LaCoPN (P4/nmm) / DFT (r2SCAN) / resistivity times mean free path along worst axis 25.0 ×10⁻¹⁶ Ω m² / spin polarisation of current 24 %
CaLa2AlN (P4/mmm) / r2SCAN+rVV10 / resistivity times mean free path along worst axis 48.3 ×10⁻¹⁶ Ω m²
SrMgRh intermetallic (P4/nmm) / DFT (r2SCAN) / resistivity times mean free path along worst axis 25.0 ×10⁻¹⁶ Ω m²
HfCuAg intermetallic (P4/nmm) / DFT (r2SCAN) / resistivity times mean free path along worst axis 29.2 ×10⁻¹⁶ Ω m² / spin polarisation of current -2 %
GaHf$_4$C$_2$S (P$\bar{6}$m2) / DFT (r2SCAN) / resistivity times mean free path along worst axis 57.5 ×10⁻¹⁶ Ω m²
Cu$_2$SeCl$_2$ (C2/c) / DFT (r2SCAN) / resistivity times mean free path along worst axis 64.1 ×10⁻¹⁶ Ω m²
SrLa$_2$Rh intermetallic (P6$_3$/mmc) / DFT (r2SCAN) / resistivity times mean free path along worst axis 33.3 ×10⁻¹⁶ Ω m² / spin polarisation of current 0.0 %
Mn$_2$Pt$_9$Sn intermetallic (P4/mmm) / DFT (r2SCAN) / resistivity times mean free path along worst axis 14.8 ×10⁻¹⁶ Ω m² / spin polarisation of current 22 %